DFT results

trigonal InGaSnF6 (P3m1) / r2SCAN+rVV10 / theoretical non-polar reference's band gap: 1.27 eV